[AM05] Ta3Al5 in Fmm2: cell volume V (Z = 4) = 525.3 Å³, volume per atom = 16.41 Å³
[r²SCAN+rVV10] PdHfTe2 in #53: cell volume V = 420.6 Å³, number of formula units Z = 4
[r²SCAN] LaHgSi in #194: cell volume V (Z = 2) = 149.1 Å³
[PET-OMat-S (machine-learned potential)] MnPd2Al4 in C2/m: cell volume V (Z = 2) = 213.1 Å³, volume per atom = 15.22 Å³
[r²SCAN+U] warwickite-type MgFeO(BO3): cell volume V = 270.2 Å³, number of formula units Z = 4, volume per atom = 9.650 Å³
[r²SCAN] Cu3Sb in #221: cell volume V (Z = 1) = 57.81 Å³
[r²SCAN+rVV10] Cs2Ca2O3 in #14: cell volume V = 302.7 Å³, number of formula units Z = 2
[r²SCAN+rVV10] Na2CeAs2 in #164: cell volume V = 126.7 Å³, number of formula units Z = 1
[HSE06] La4GePTe2 in #65: cell volume V (16 atoms) = 503.1 Å³
[r²SCAN+rVV10] CeSn3 in #221: cell volume V = 103.4 Å³, number of formula units Z = 1
[r²SCAN] ZnGeTe in P3m1: cell volume V = 67.51 Å³, number of atoms in the cell = 3
[r²SCAN+rVV10] BiXeBr3 in #227: cell volume V (Z = 16) = 3493 Å³
[r²SCAN] Pd8Ge2Bi in #12: cell volume V = 354.9 Å³, number of formula units Z = 2, volume per atom = 16.13 Å³
[PBEsol] CaMg2NP in #123: cell volume V = 81.68 Å³, number of formula units Z = 1
[MACE-MPA-0 (machine-learned potential)] ScMo2Cr in #10: cell volume V (Z = 1) = 62.61 Å³
[HSE12s] Ta3NbMo2 in P4/mmm: cell volume V = 102.0 Å³, number of formula units Z = 1
[PW91] cubic perovskite CsCdBr3 in Pm-3m: cell volume V = 178.3 Å³, number of formula units Z = 1
[r²SCAN] CaLaPd2As2 in #164: cell volume V = 131.5 Å³, number of atoms in the cell = 6, volume per atom = 21.92 Å³
[r²SCAN] Fe2P2O7 in #12: cell volume V = 241.3 Å³, number of formula units Z = 2, volume per atom = 10.97 Å³
[r²SCAN] CaMgSe2 in #123: cell volume V = 94.25 Å³, number of atoms in the cell = 4
[r²SCAN+U] La3Cu28SiO48 in P1: cell volume V (Z = 1) = 779.2 Å³
[rev-vdW-DF2] ZnPTe3 in #148: cell volume V (hexagonal axes) = 847.1 Å³, number of formula units Z = 6
[PET-MAD-S 1.6 (machine-learned potential)] BiTlF6 in #148: cell volume V (hexagonal axes) = 403.3 Å³, number of atoms in the cell = 24
[GFN1-xTB (tight binding)] SnSi2Ge3 in #156: cell volume V (12 atoms) = 295.0 Å³
[r²SCAN] NaYMg2S4 in #13: cell volume V = 318.2 Å³, number of atoms in the cell = 16
[LDA] GeWS2Te2 in P3m1: cell volume V (Z = 1) = 127.2 Å³
[r²SCAN+D3(BJ)-ATM] CsCdSbCl6 in #149: cell volume V = 314.9 Å³, number of formula units Z = 1
[PET-MAD-S 1.6 (machine-learned potential)] Sc3Ga2N5 in #12: cell volume V = 212.0 Å³, number of formula units Z = 2
[r²SCAN] Ba2NiRhZn6 in #166: cell volume V (hexagonal axes, Z = 3) = 641.4 Å³, volume per atom = 21.38 Å³
[r²SCAN+rVV10] Bi5As3Te3 in #160: cell volume V (hexagonal axes, 33 atoms) = 1001 Å³, volume per atom = 30.34 Å³
[PBE] FePd in #187: cell volume V (2 atoms) = 27.89 Å³
[r²SCAN+rVV10] ZnScInSe4 in #14: cell volume V = 722.7 Å³, number of atoms in the cell = 28